DFT results

Compound & Space group & Theory & Cell volume V (hexagonal axes, 21 atoms) [Å³] & Volume per atom [Å³] \\
\hline
W$_{4}$Ti$_{3}$ & R$\bar{3}$m & r2SCAN+SOC & 336.7 & 16.03 \\